intermetallic LaMg4Ir [Pmma] was studied in DFT (r2SCAN), where its free-carrier plasma frequency equals 3.40 eV, its Fermi velocity v_F (rms) equals 4.65 ×10⁵ m/s, its ρλ equals 21.3 ×10⁻¹⁶ Ω m², its smallest principal plasma frequency equals 2.68 eV, its maximum Drude plasma frequency equals 4.26 eV and its product of resistivity and electron mean free path along the most favourable axis equals 14.4 ×10⁻¹⁶ Ω m².
Within DFT (r2SCAN), Rh2TiIn [Fm-3m] is found to have a free-carrier plasma frequency of 3.65 eV, a Fermi velocity v_F (rms) of 3.08 ×10⁵ m/s and a ρλ of 12.2 ×10⁻¹⁶ Ω m².
Within DFT (r2SCAN), ScHf2AuN (scandium hafnium gold nitride) [P4/mmm] is found to have a free-carrier plasma frequency of 3.32 eV, a Fermi velocity v_F (rms) of 4.76 ×10⁵ m/s, a ρλ of 22.4 ×10⁻¹⁶ Ω m², a smallest principal plasma frequency of 2.57 eV, a maximum Drude plasma frequency of 3.64 eV and a product of resistivity and electron mean free path along the most favourable axis of 18.9 ×10⁻¹⁶ Ω m².
Within DFT (r2SCAN), Cu6Zn5Ge [P2/m] is found to have a free-carrier plasma frequency of 7.08 eV, a Fermi velocity v_F (rms) of 10.0 ×10⁵ m/s, a ρλ of 10.4 ×10⁻¹⁶ Ω m², a smallest principal plasma frequency of 6.97 eV, a maximum Drude plasma frequency of 7.30 eV and a product of resistivity and electron mean free path along the most favourable axis of 9.58 ×10⁻¹⁶ Ω m².
NiSrGeN [P4/nmm] was studied in DFT (r2SCAN), where its free-carrier plasma frequency equals 2.95 eV, its Fermi velocity v_F (rms) equals 4.23 ×10⁵ m/s, its ρλ equals 26.0 ×10⁻¹⁶ Ω m², its smallest principal plasma frequency equals 2.06 eV, its maximum Drude plasma frequency equals 3.31 eV and its product of resistivity and electron mean free path along the most favourable axis equals 22.3 ×10⁻¹⁶ Ω m².
Ba2ZnSb (barium zinc antimonide) [Amm2] was studied in r2SCAN+rVV10, where its free-carrier plasma frequency equals 1.76 eV, its Fermi velocity v_F (rms) equals 3.09 ×10⁵ m/s, its ρλ equals 53.6 ×10⁻¹⁶ Ω m², its smallest principal plasma frequency equals 0.77 eV, its maximum Drude plasma frequency equals 2.29 eV and its product of resistivity and electron mean free path along the most favourable axis equals 34.0 ×10⁻¹⁶ Ω m².
Hf4FeNiP2 (hafnium iron nickel phosphide) [Pm] was studied in DFT (r2SCAN), where its free-carrier plasma frequency equals 2.51 eV, its Fermi velocity v_F (rms) equals 2.78 ×10⁵ m/s, its ρλ equals 23.8 ×10⁻¹⁶ Ω m², its smallest principal plasma frequency equals 1.53 eV, its maximum Drude plasma frequency equals 3.41 eV and its product of resistivity and electron mean free path along the most favourable axis equals 13.7 ×10⁻¹⁶ Ω m².
intermetallic Ba6IrPdAu2 [R3] was studied in DFT (r2SCAN), where its free-carrier plasma frequency equals 1.98 eV, its Fermi velocity v_F (rms) equals 2.89 ×10⁵ m/s, its smallest principal plasma frequency equals 1.88 eV and its maximum Drude plasma frequency equals 2.16 eV.